Calculated properties

monoclinic Nb$_2$MoO$_6$ (P2/c)
functional: r2SCAN+U
remark: the magnetic order is undecided
largest local moment: 1.80 Bohr magnetons
magnetization: 0.00 T
energetic preference for ferromagnetism over the lowest-lying alternative ordering: -0.8 meV per magnetic atom

monoclinic Sc$_5$O$_2$ (C2/c)
functional: DFT (r2SCAN)
largest local moment: 0.27 Bohr magnetons
magnetization: 0.00 T
absolute DOS spin polarization at E$_F$: 0.00 %

tetragonal ScNbSi (P4/nmm)
functional: DFT (r2SCAN)
remark: the magnetic order is undecided
largest local moment: 0.25 Bohr magnetons
magnetization: 0.12 T
absolute DOS spin polarization at E$_F$: 16 %
energetic preference for ferromagnetism over the lowest-lying alternative ordering: 3 meV per magnetic atom

triclinic Li$_2$Mn(CO$_3$)$_2$(O$_2$) (P-1)
functional: r2SCANh
largest local moment: 2.56 Bohr magnetons
magnetization: 0.00 T
energetic preference for ferromagnetism over the lowest-lying alternative ordering: -19 meV per magnetic atom

Co4Ru2OsGa5 (P4/mmm)
functional: DFT (r2SCAN)
largest local moment: 0.80 Bohr magnetons
magnetization: 0.00 T
absolute DOS spin polarization at E$_F$: 0.00 %
energetic preference for ferromagnetism over the lowest-lying alternative ordering: -30 meV per magnetic atom

CoAlB4 (Cmmm)
functional: DFT (r2SCAN)
remark: the magnetic order is undecided
largest local moment: 0.35 Bohr magnetons
magnetization: 0.00 T
absolute DOS spin polarization at E$_F$: 0.00 %
energetic preference for ferromagnetism over the lowest-lying alternative ordering: -3 meV per magnetic atom

Li16BeFe8B7O32 (C2)
functional: hybrid DFT (HSE06)
remark: the magnetic order is undecided
largest local moment: 3.80 Bohr magnetons
magnetization: 0.02 T
energetic preference for ferromagnetism over the lowest-lying alternative ordering: -45 meV per magnetic atom

monoclinic AlCr(BO$_3$)$_2$ (C2/m)
functional: DFT (r2SCAN)
largest local moment: 2.40 Bohr magnetons
magnetization: 0.00 T
energetic preference for ferromagnetism over the lowest-lying alternative ordering: -14 meV per magnetic atom

FePt4 (I4/m)
functional: DFT (r2SCAN)
largest local moment: 3.46 Bohr magnetons
magnetization: 0.75 T
absolute DOS spin polarization at E$_F$: 58 %
energetic preference for ferromagnetism over the lowest-lying alternative ordering: 73 meV per magnetic atom

rhombohedral MnReF$_6$ (R-3)
functional: r2SCAN+rVV10
largest local moment: 4.19 Bohr magnetons
magnetization: 0.22 T

tapiolite iron(II) tantalate
functional: DFT (r2SCAN)
largest local moment: 3.46 Bohr magnetons
magnetization: 0.00 T
energetic preference for ferromagnetism over the lowest-lying alternative ordering: -3 meV per magnetic atom
measured: ordered moment 4.08 μB (for Fe)

monoclinic CoNi$_3$Pt$_2$ (C2/m)
functional: DFT (r2SCAN)
largest local moment: 2.14 Bohr magnetons
magnetization: 0.79 T
absolute DOS spin polarization at E$_F$: 66 %
energetic preference for ferromagnetism over the lowest-lying alternative ordering: 34 meV per magnetic atom

triclinic Ba$_6$Lu$_4$O$_{10}$(O$_2$)$_3$ (P-1)
functional: DFT (r2SCAN)
remark: the magnetic order is undecided
largest local moment: 0.32 Bohr magnetons
magnetization: 0.05 T
energetic preference for ferromagnetism over the lowest-lying alternative ordering: 0.0 meV per magnetic atom

triclinic Ba$_3$PtV$_4$(PO$_4$)$_8$ (P1)
functional: r2SCAN+U
remark: the magnetic order is undecided
largest local moment: 0.83 Bohr magnetons
magnetization: 0.07 T
energetic preference for ferromagnetism over the lowest-lying alternative ordering: 0.0 meV per magnetic atom

V3W5Cu2 (P4/nmm)
functional: DFT (r2SCAN)
remark: the magnetic order is undecided
largest local moment: 0.93 Bohr magnetons
energetic preference for ferromagnetism over the lowest-lying alternative ordering: 0.0 meV per magnetic atom

tetragonal YTaGe (P4/nmm)
functional: DFT (r2SCAN)
largest local moment: 0.22 Bohr magnetons
magnetization: 0.12 T
absolute DOS spin polarization at E$_F$: 31 %
energetic preference for ferromagnetism over the lowest-lying alternative ordering: 10 meV per magnetic atom

LiGdSiO4 (I-4)
functional: hybrid DFT (HSE06)
remark: the magnetic order is undecided
largest local moment: 6.92 Bohr magnetons
magnetization: 1.04 T

monoclinic Cu$_8$CoAl$_{15}$O$_{32}$ (C2/m)
functional: r2SCAN+U
largest local moment: 0.74 Bohr magnetons
magnetization: 0.00 T
energetic preference for ferromagnetism over the lowest-lying alternative ordering: -5 meV per magnetic atom

monoclinic Ca$_2$Cu$_5$O$_7$ (P2/m)
functional: r2SCAN+U+rVV10
largest local moment: 0.62 Bohr magnetons
magnetization: 0.00 T

Sr2RuIO6 (P21/c)
functional: DFT (r2SCAN)
largest local moment: 1.49 Bohr magnetons
magnetization: 0.00 T
energetic preference for ferromagnetism over the lowest-lying alternative ordering: -11 meV per magnetic atom

tetragonal Co$_{11}$RhGa$_{24}$ (I4/mmm)
functional: DFT (r2SCAN)
remark: the magnetic order is undecided
largest local moment: 0.31 Bohr magnetons
magnetization: 0.04 T
absolute DOS spin polarization at E$_F$: 5 %
energetic preference for ferromagnetism over the lowest-lying alternative ordering: 2 meV per magnetic atom

monoclinic CaLaFeTaO$_6$ (Pc)
functional: r2SCAN+U
largest local moment: 3.45 Bohr magnetons
magnetization: 0.00 T
energetic preference for ferromagnetism over the lowest-lying alternative ordering: -5 meV per magnetic atom

Ca3MnN3 (Cmcm)
functional: DFT (r2SCAN)
largest local moment: 1.56 Bohr magnetons
magnetization: 0.00 T
energetic preference for ferromagnetism over the lowest-lying alternative ordering: -33 meV per magnetic atom

orthorhombic CoPt$_2$ (Immm)
functional: DFT (r2SCAN)
largest local moment: 2.21 Bohr magnetons
magnetization: 0.76 T
absolute DOS spin polarization at E$_F$: 29 %
energetic preference for ferromagnetism over the lowest-lying alternative ordering: 64 meV per magnetic atom

NiW2O6 (P42/mnm)
functional: r2SCAN+U
largest local moment: 1.67 Bohr magnetons
magnetization: 0.00 T
energetic preference for ferromagnetism over the lowest-lying alternative ordering: -41 meV per magnetic atom

CrIrSi2 (Pna21)
functional: DFT (r2SCAN)
remark: the magnetic order is undecided
largest local moment: 2.42 Bohr magnetons
magnetization: 0.00 T
absolute DOS spin polarization at E$_F$: 0.00 %
energetic preference for ferromagnetism over the lowest-lying alternative ordering: -3 meV per magnetic atom

rhombohedral Mg$_7$Mn$_3$V$_3$O$_{13}$ (R3)
functional: DFT (r2SCAN)
largest local moment: 4.13 Bohr magnetons
magnetization: 0.00 T
energetic preference for ferromagnetism over the lowest-lying alternative ordering: -190 meV per magnetic atom

hexagonal Mn$_6$Si$_2$B (P-62m)
functional: DFT (r2SCAN)
largest local moment: 3.04 Bohr magnetons
magnetization: 1.91 T
absolute DOS spin polarization at E$_F$: 0.00 %
energetic preference for ferromagnetism over the lowest-lying alternative ordering: 31 meV per magnetic atom

tetragonal Mn$_4$Cu$_2$Au$_2$N (I4/mmm)
functional: DFT (r2SCAN)
largest local moment: 3.66 Bohr magnetons
magnetization: 0.00 T
absolute DOS spin polarization at E$_F$: 0.00 %
energetic preference for ferromagnetism over the lowest-lying alternative ordering: -60 meV per magnetic atom

orthorhombic CrMo$_2$BO$_6$ (Pnma)
functional: r2SCAN+U
largest local moment: 2.35 Bohr magnetons
magnetization: 0.00 T
energetic preference for ferromagnetism over the lowest-lying alternative ordering: -118 meV per magnetic atom

hexagonal NiMoN$_2$ (P6$_3$/mmc)
functional: DFT (r2SCAN)
largest local moment: 1.37 Bohr magnetons
magnetization: 0.00 T
absolute DOS spin polarization at E$_F$: 0.00 %
energetic preference for ferromagnetism over the lowest-lying alternative ordering: -114 meV per magnetic atom

monoclinic Sr$_2$Mn(OH)$_6$ (P2$_1$/c)
functional: r2SCAN+U
largest local moment: 4.20 Bohr magnetons
magnetization: 0.00 T
energetic preference for ferromagnetism over the lowest-lying alternative ordering: -1 meV per magnetic atom